Calculated properties

| Compound | Space group | Functional | Remark | Result |
|---|---|---|---|---|
| FeNiSi2 | R3 | GGA-PBE | - | magnetic moment 0.00 μB per formula unit |
| Cl4Cr4OS3 | #25 | GGA-PBE | another spin order may be lower | magnetic moment 12.0 μB per formula unit |
| AuBe2N | #122 | r²SCAN | - | total magnetization per formula unit 0.00 μ_B |
| BIr2Sc6 | #123 | r²SCAN | - | total spin moment per formula unit 0.24 μB |
| HfLi2N2 | #164 | r2SCANh | - | magnetic moment 0.00 μB/formula unit |
| Bi2CuGd2 | #186 | r²SCAN | the magnetic order is undecided | net moment 14.7 μB/formula unit |
| FeMnPb4 | #97 | GGA-PBE | another spin order may be lower | total magnetic moment 5.38 μB per formula unit |
| CsLiN6 | #14 | r2SCAN+rVV10 | - | total spin moment 0.00 μB/formula unit |
| AgHf2 | #139 | r²SCAN | - | net magnetic moment 0.00 μB per formula unit |
| OsRu2W | #63 | r²SCAN | - | total spin moment per formula unit 0.00 μB |
| Li11Nb12O36 | P1 | r²SCAN | - | magnetic moment 1.00 μB/formula unit |
| Fe5SiSn4 | #123 | BEEF-vdW | another spin order may be lower | total magnetic moment per formula unit 0.58 μB |
| AlF5KTl | #187 | r²SCAN | - | magnetic moment 0.00 μB/formula unit |
| Sb2Te20Tm11 | #10 | r²SCAN | 4f moments left out | total magnetization per formula unit 0.00 μ_B |
| ErCd3 | Cmcm | r²SCAN | 4f moments left out | magnetic moment per formula unit 0.00 μB |
| AsHfTe | #71 | r2SCAN+rVV10 | - | total magnetic moment 0.00 μB per formula unit |
| Co3Ga3Zn | #11 | r²SCAN | - | net moment 0.00 μB/formula unit |
| C3Nb2S2Ta2 | #164 | r2SCAN+D4 | - | magnetic moment 0.00 μB per formula unit |
| C2La2N | #12 | r2SCAN+rVV10 | - | net moment 0.00 μB/formula unit |
| Cu3LiO2 | #166 | HSE | - | magnetic moment per formula unit 0.00 μB |
| Bi2PtSe4Te | #156 | r2SCAN+D4 | - | total spin moment 0.00 μB per formula unit |
| Pt3Y5 | #193 | r2SCAN+rVV10 | - | net magnetic moment 0.00 μB per formula unit |
| Mg2MnBr6 | P-31m | GGA-PBEsol | other calculations of this phase find no net moment | magnetic moment per formula unit 5.00 μB |
| Mo2BeB | Amm2 | r²SCAN | - | total spin moment per formula unit 0.00 μB |